Calculated properties

Q: What does DFT-HSE06 give for a random solid solution of Ni$_{x}$Zn$_{1-x}$O (x = 0.938) [Fm$\bar{3}$m]?
A: The calculated VBM–CBM gap is 4.24 eV.

Task: estimate the perturbation theory (r2SCAN) result for ZnSiAs$_{2}$ [P$\bar{4}$m2].
Answer: high-frequency dielectric constant used as input to AMSET 11.5

Q: What does DFT-r2SCAN give for GaInMgS$_{4}$ [Imma]?
A: The n(In 5s) per atom summed over filled states is 0.9, the barycentre of the filled part of the In 5s band referenced to the valence band edge E$_{v}$ is -6.04 eV, the n(In 5p) per atom summed over filled states is 1.6, the n(Ga 4s) per atom summed over filled states is 1.0, the barycentre of the filled part of the Ga 4s band referenced to the valence band edge E$_{v}$ is -7.43 eV and the n(Ga 4p) per atom summed over filled states is 1.6.

Q: What does r2SCAN+rVV10 give for HgAg$_{2}$GeTe$_{4}$ [I$\bar{4}$]?
A: The elastic modulus c$_{16}$ is -0.1 GPa.

Task: estimate the DFT-PBEsol result for ScAl2B6 [P6/mmm].
Answer: average volume per atom 8.9 Å3/atom

Q: What does DFT-r2SCAN give for MgRu2Sb2 [I4/mmm]?
A: The formation energy is 0.01 eV atom⁻¹.

Q: What does r2SCAN with HSE06 band edges give for Se on S's site in Sc4SeS5 [C2/m] (site 4i at 0.34 0 0.67, in the growth that favours it most) (remark: further charges may be stable)?
A: The E$_{form}$ at the VBM (q = 0) is -0.05 eV.

Task: estimate the DFT-r2SCAN result for MnCo2InGa2 [I4/mmm] (remark: doubtful).
Answer: net spin moment 0.34 μ_B/atom

Task: estimate the DFT-r2SCAN result for Si on Ga's site next to a vacancy of Ga in InGaZnO4 [P2/m] (an ordered alloy) (remark: the host may rearrange around Si_Ga–v_Ga(+1); Si_Ga–v_Ga can rearrange into a lower defect).
Answer: transition level ε(+/2−) measured from the VBM 0.43 eV

Task: estimate the r2SCAN+rVV10 with HSE06 band edges result for LiO (0001) covered by BeO (0001)A.
Answer: valence band offset of BeO with respect to LiO -1.87 eV and conduction band offset of BeO with respect to LiO 3.36 eV

Q: What does DFT-r2SCAN give for InAu$_{2}$La$_{2}$ [P4/mbm]?
A: The plasma frequency is 3.76 eV, the root-mean-square Fermi velocity is 4.57 ×10⁵ m/s, the bulk resistivity × electron mean free path is 16.9 ×10⁻¹⁶ Ω m², the lowest Drude plasma frequency is 3.33 eV, the Drude plasma energy (maximum over directions) is 4.48 eV and the ρλ product along the best axis is 12.9 ×10⁻¹⁶ Ω m².

Task: estimate the DFT-HSE06 result for Si vacancy in 3C-SiC [F-43m] (remark: v_Si can rearrange into a lower defect).
Answer: total magnetisation (charge state -1) 3 μB

Q: What does r2SCAN+rVV10 give for Ba$_{2}$PCl (10$\bar{1}$4) with an Ag (100) overlayer (remark: this method failed a lab check: work of separation)?
A: The interface separation energy is 0.952 J/m².

Q: What does r2SCAN+rVV10 give for Cd$_{2}$HgS$_{3}$ [I$\bar{4}$m2]?
A: The net spin moment is 0.00 μ_B/atom.

Q: What does PBEsol+DMFT give for Li2MnSiO4 [Pmn21]?
A: The largest screened d-shell local moment in the paramagnetic phase is 4.841 μB and the maximum equal-time d-shell moment is 4.857 μB.

Task: estimate the DFT-r2SCAN result for RhTaSi [Pnma].
Answer: resistivity–mean free path product along the worst axis 62.2 ×10⁻¹⁶ Ω m²

Task: estimate the r2SCAN+rVV10 result for NpPdKTe$_{3}$ [P2$_{1}$/m].
Answer: main component V$_{zz}$ of the EFG tensor at K 0.49 ×10²¹ V/m², potassium electric field gradient (EFG) asymmetry parameter 0.58, magnitude of e²qQ/h at the K site 0.712 MHz, highest K NQR frequency 0.376 MHz, main component V$_{zz}$ of the EFG tensor at Pd 9.88 ×10²¹ V/m² and palladium electric field gradient (EFG) asymmetry parameter 0.98

Q: What does DFT-r2SCAN give for Cu$_{2}$NiLa$_{2}$ [C2/m]?
A: The reflectance at 450 nm is 53 %, the reflectance at 550 nm is 56 %, the reflectance at 633 nm is 60 % and the reflectance at 650 nm is 60 %.

Q: What does r2SCAN+rVV10 give for Mo$_{2}$Cu$_{2}$S$_{5}$ [P2$_{1}$]?
A: The formation energy is -0.70 eV atom⁻¹.

Q: What does mBEEF give for BiIn$_{2}$Ag$_{9}$ [P4/mmm]?
A: The average DOS within approximately ±0.4 eV of the Fermi level is 0.281 states/eV per atom.

Task: estimate the DFT-r2SCAN result for SrLa2Co [R-3m] (remark: metallic, and in good metals electrons carry most of the heat).
Answer: ratio of bulk modulus to shear modulus 3.09, longitudinal wave velocity 2.57 km/s, transverse elastic wave velocity v$_{t}$ 1.22 km/s, average speed of sound 1.38 km/s, T$_{D}$ 123 K and minimum lattice thermal conductivity 0.25 W/(m·K)

Q: What does DFT-r2SCAN give for Zn$_{4}$AgMg [F$\bar{4}$3m]?
A: The phonon energy at which the cumulative resistivity at 77 K reaches 50% of its total is 9.8 meV.

Task: estimate the DFT-PBEsol result for TaRbBr$_{3}$ [P6$_{3}$/mmc].
Answer: formation energy -1.07 eV atom⁻¹

Q: What does DFT-r2SCAN give for RuFe$_{4}$Mo [F$\bar{4}$3m]?
A: The main component V$_{zz}$ of the EFG tensor at Mo is 0.00 ×10²¹ V/m², the main component V$_{zz}$ of the EFG tensor at Fe is -4.68 ×10²¹ V/m², the iron electric field gradient (EFG) asymmetry parameter is 0.00 and the main component V$_{zz}$ of the EFG tensor at Ru is 0.00 ×10²¹ V/m².